Simulation summary

At the r²SCAN level, Ni<sub>8</sub>Sb in I4/mmm shows an unscreened free-electron (Drude) plasma energy of 4.67 eV, a lowest bare plasma energy over all polarisations of 4.60 eV, a lowest plasmon energy ħω_pl of 16.09 eV, a −ε<sub>1</sub>/ε<sub>2</sub> at 633 nm of 0.58, a solar energy absorption of an opaque layer of 31 % and a daylight transmittance of a 10 nm film of 24 %. According to HSE06 with spin–orbit coupling, mobile holes (h⁺) in Sr<sub>3</sub>WN<sub>4</sub> in Pmn2<sub>1</sub> has a thermopower at 900 K for a doping level of 1e+18 cm⁻³ of 808 μV/K, a thermopower at 900 K for a doping level of 1e+19 cm⁻³ of 610 μV/K, a thermopower at 900 K for a doping level of 1e+20 cm⁻³ of 413 μV/K and a thermopower at 900 K for a doping level of 1e+21 cm⁻³ of 225 μV/K. At the r²SCAN level, a neutral iridium vacancy defect (v<sub>Ir</sub>) in Mg<sub>3</sub>IrO<sub>6</sub> in R-3 (3a position, fractional coordinates 0, 0, 0, iridium-rich environment) shows a ΔM<sub>net</sub> of 1 μB. At the r²SCAN level, La<sub>2</sub>Ga<sub>3</sub>Ge<sub>2</sub> in C2/m shows a bulk modulus B<sub>0</sub> of 70 GPa. At the r²SCAN+rVV10 level, a-Zn<sub>19</sub>Sn<sub>12.7</sub>Si<sub>7.9</sub>O<sub>60.3</sub> (remark: a learned potential made the glass) shows a mass density (ρ) of 5.347 g/cc, a Young's modulus E of 104.235 GPa, a mean cationic coordination number ⟨CN⟩ of 4.762, a mean bond length ⟨d⟩ of 1.962 Å and a per-atom formation energy of -1.967 eV per atom. At the r²SCAN level, Sc<sub>4</sub>RuIn in C2/c shows an average Bader charge of Sc of 1.27 e, an average Bader charge of Ru of -2.75 e and an average Bader charge of In of -2.32 e. At the GGA-PBEsol level, the Bi<sub>3</sub>Ti<sub>3</sub>O<sub>11</sub> (110) surface in Pn-3 shows a surface energy per unit area of 0.83 J/m^2. At the r²SCAN level, a (102)-oriented surface of warwickite MgGaO(BO<sub>3</sub>) (MgGa-terminated, with MgGaO<sub>8</sub> beneath, from the bulk band edges) shows a surface IP of 7.08 eV. According to r²SCAN, RhPd<sub>4</sub>Au in C2/m has a magnetization of 0.34 T and a degree of spin polarisation at the Fermi energy of -63 %. According to HSE06 with spin–orbit coupling, mobile holes (h⁺) in sodium tetratungstate in C2/m has a thermopower at 900 K for a doping level of 1e+18 cm⁻³ of 784 μV/K, a thermopower at 900 K for a doping level of 1e+19 cm⁻³ of 586 μV/K, a thermopower at 900 K for a doping level of 1e+20 cm⁻³ of 388 μV/K and a thermopower at 900 K for a doping level of 1e+21 cm⁻³ of 190 μV/K. According to r²SCAN with HSE06 band edges, Ge on Bi's site in Bi2GeO5 in Cmc21 (in the growth that favours it most) has a formation energy for E<sub>F</sub> in the middle of the band gap of 1.94 eV. According to LDA, K<sub>2</sub>TeBrCl<sub>5</sub> in I4mm (+2.4% strain applied along the [100] axis) has a calculated direct band gap of 2.509 eV.